DFT results

NbRhGe (space group F-43m), at 600 K | r²SCAN | lattice component of thermal conductivity (κl): 17 W/(m·K) | kL (no isotope scattering): 17 W/(m·K) | κph with boundary scattering for 100 nm grains: 11 W/(m·K) | lattice thermal diffusivity αL: 7.2 mm²/s | volumetric specific heat at constant volume: 2.33 MJ/(m³ K) | heat-capacity-weighted relative anharmonic linewidth (% of phonon frequency): 0.55
NaC2O2 (space group P21/c), at 300 K | r²SCAN | lattice thermal conductivity along the a axis: 1.5 W/(m·K) | c-axis phonon thermal conductivity kph: 1.3 W/(m·K)
orthorhombic La3SiN4F (space group Pnma), absolute temperature 300 K | r²SCAN | lattice thermal conductivity along the a axis: 2.8 W/(m·K) | b-direction phonon thermal conductivity kph: 2.3 W/(m·K) | c-axis phonon thermal conductivity kph: 2.2 W/(m·K)
trigonal SrBa2S3 (space group P-3m1), absolute temperature 300 K | r²SCAN+rVV10 | lattice thermal conductivity along the a axis: 4.9 W/(m·K) | b-direction phonon thermal conductivity kph: 4.9 W/(m·K) | c-axis phonon thermal conductivity kph: 5.3 W/(m·K)